We ran r2SCAN on orthorhombic Cu₁₀LaNi₂ (Fmmm) and found that its per-atom electron population of the occupied Cu(3d) states is 9.8 and its normalized first moment of the occupied Cu 3d projected density of states about EF is -3.05 eV.
When monoclinic La₅N₆Sr (C2/m) is calculated with r2SCAN, the product of resistivity and electron mean free path along the least favourable axis is 28.1 ×10⁻¹⁶ Ω m².
We ran r2SCAN on hexagonal In₃Ni₂Y₃ (P6̄2m) and found that its modulus of elasticity in shear is 32.9 GPa, its Young's modulus of elasticity is 86.5 GPa, its lateral contraction ratio ν is 0.32, its density is 6.87 g/cm3, its bulk modulus is 77.4 GPa and its universal elastic anisotropy (AU) is 0.68.
When a disordered solid solution of Ca₀.₃₃₃Sr₀.₆₆₇Ta₂O₆ (Pnma) is calculated with HSE06, the calculated band gap with SOC is 4.93 eV and the calculated bandgap bowing coefficient b is 0.01 eV.
We ran HISS on tetragonal Al₄Cr(101) (I4/m) (12.1 Å thick) and found that its calculated band gap Eg is 0.00 eV.
We ran r2SCAN on tetragonal Al₄SrY (I4̄m2) (remark: without LO-TO splitting) and found that its highest-frequency Γ mode without LO–TO splitting is 397 cm-1.
We ran r2SCAN on YInTeO6 (P-31c) and found that its formation energy per atom is -2.15 eV atom⁻¹.
We ran r2SCAN+rVV10 on monoclinic MnNb₂S₆ (C2/m) (evaluated at temperature T = 300 K) and found that its third-order force as a percentage of the second-order force for classical thermal displacements is 15, its Γ_4ph as a percentage of Γ_total for heat-carrying phonons is 4 and its tunnelling contribution as a percentage of thermal conductivity is 1.
When monoclinic BaCa₄Sr₇ (Cm) is calculated with r2SCAN, the avg. Bader charge (Ba) is 0.15 e, the avg. Bader charge (Sr) is 0.39 e and the avg. Bader charge (Ca) is -0.72 e.
We ran rev-vdW-DF2 on orthorhombic BrCaCl (Cmmm) and found that its average electron effective mass is 0.59 m₀.
When cubic Te (Pm3̄m) is calculated with r2SCAN+rVV10, the formation energy per atom is 0.06 eV atom⁻¹. As measured, Te (amorphous) has a formation enthalpy of 2.7 kcal/mol (298 K, relative to crystalline Te).
We ran GW (G0W0@r2SCAN) on Mg2VO4 (I41/amd) and found that its magnitude of the valence-band-edge exchange splitting is 3.45 eV, its energy separation between the spin-up and spin-down conduction band minima is 0.71 eV, its quasiparticle renormalization factor Z at the VBM is 0.72 and its renormalisation factor Z at the conduction-band minimum is 0.71.
We ran r2SCAN on ilmenite-type BiNaO₃ and found that its Vzz(Na) is 0.29 ×10²¹ V/m², its electric field gradient asymmetry η at the sodium nucleus is 0.00, its unsigned quadrupole coupling constant (QCC) of Na is 0.725 MHz, its highest zero-field quadrupole resonance frequency of the Na nuclei is 0.363 MHz, its Vzz(Bi) is 10.4 ×10²¹ V/m² and its electric field gradient asymmetry η at the bismuth nucleus is 0.00.
When Ti2NbAl5 (I4/mmm) is calculated with PET-OMAD-S (machine-learned potential), the bulk elastic modulus is 113 GPa.
We ran r2SCAN on the (0001) surface of Ti3C2Bi (P63/mmc) and found that its surface formation energy is 0.49 J/m².
When tetragonal H₂Nb₂Os (I4/mmm) is calculated with HSE06, the frequency of the highest optical mode at Γ calculated with the HSE06 hybrid functional, neglecting LO–TO splitting is 1305 cm-1.
When orthorhombic ordered Mg₀.₇₅Zn₀.₂₅O (Cmmm) ((001) biaxial strain, ε = -1%) is calculated with PBEsol (remark: without LO-TO splitting), the highest-frequency Γ mode without LO–TO splitting is 568 cm-1.
When rhombohedral GaS₃Se₄Y₈ (R3̄m) is calculated with r2SCAN, the Vzz(Ga) is -0.39 ×10²¹ V/m², the electric field gradient asymmetry η at the gallium nucleus is 0.00, the unsigned quadrupole coupling constant (QCC) of Ga is 1.63 MHz, the highest zero-field quadrupole resonance frequency of the Ga nuclei is 0.816 MHz, the Vzz(S) is -1.14 ×10²¹ V/m² and the electric field gradient asymmetry η at the sulfur nucleus is 0.36.
When rhombohedral AsGaIn₄P₄ (R3m) is calculated with HSE06 (remark: doubtful: it includes the strain energy of another functional's geometry), the formation energy per atom is -0.34 eV atom⁻¹.
When the (130) surface of Ti3P (I-4) is calculated with r2SCAN, the WF is 3.39 eV.
When NaAgCaF4 (Imma) is calculated with r2SCAN with spin–orbit coupling, the r2SCAN Eg w/ SOC is 2.85 eV.
When tetragonal FeMgSc₂(110) (P4/mmm) (6.6 Å thick) is calculated with r2SCAN+rVV10, the N(E) within ~0.2 eV of EF is 1.196 states/eV per atom.
When Si vacancy in Mg2Si (Fm-3m) (in the growth that favours it most) is calculated with r2SCAN with HSE06 band edges (remark: further charges may be stable), the defect formation energy at mid-gap is 1.62 eV.
When hexagonal In₃PdPt₂Sc₃(112̄0) (P6̄2m) (outermost layer Sc, subsurface PdPt₂) is calculated with r2SCAN, the WF is 3.90 eV.
We ran r2SCAN+rVV10 on triclinic Hg₈MnTe₁₂Zn₃ (P1) and found that its bulk elastic modulus is 45 GPa.
We ran HSE06 with spin–orbit coupling on holes in Sr4MgSi2N6 (Fddd) and found that its max. power factor/τ (T = 300 K) is 17 ×10¹⁰ W/(m K² s), its max. power factor/τ (T = 600 K) is 27 ×10¹⁰ W/(m K² s) and its max. power factor/τ (T = 900 K) is 36 ×10¹⁰ W/(m K² s).
We ran r2SCAN on cubic Fe₄PtRh (F4̄3m) and found that its ħω_p (intraband, unscreened) is 4.87 eV, its energy of the lowest plasmon mode is 20.21 eV, its solar-weighted absorptance of an optically thick sample is 40 %, its visible light transmittance of a 10 nm film is 17 % and its average interband ε₂ between 800 and 2500 nm is 31.
When N on O's site next to S on O's site in wurtzite ZnO (P63mc) is calculated with HSE06 (remark: N_O–S_O can rearrange into a lower defect; the host may rearrange around N_O(+3)), the E_bind (N_O⁺³ + S_O⁰ -> (N_O-S_O)⁺³, isolated defects minus complex) is 0.71 eV.
When a neutral Si vacancy (8-fold site) in NbNiSi2 (P4/nmm) (32-atom cell) is calculated with HSE06 (remark: doubtful), the total spin magnetic moment of the cell is 5.572 Bohr magnetons.
We ran r2SCAN+rVV10 on monoclinic K₂PaS₃ (C2/m) and found that its magnetic moment is 0.00 μB/atom.
We ran r2SCAN on VWIr6 (P-6m2) and found that its modulus of elasticity in shear is 209 GPa, its Young's modulus of elasticity is 527 GPa, its lateral contraction ratio ν is 0.26, its density is 20.4 g/cm3, its bulk modulus is 366 GPa and its universal elastic anisotropy (AU) is 0.07.
When AcBiTiO6 (P-31c) is calculated with r2SCAN, the per-atom electron population of the occupied Bi(6s) states is 1.0, the centroid of the occupied Bi 6s PDOS (E_VBM = 0) is -8.05 eV, the per-atom electron population of the occupied Bi(6p) states is 1.1, the centroid of the occupied Bi 6p PDOS (E_VBM = 0) is -3.66 eV, the per-atom electron population of the occupied Ac(6d) states is 0.9 and the centroid of the occupied Ac 6d PDOS (E_VBM = 0) is -2.17 eV.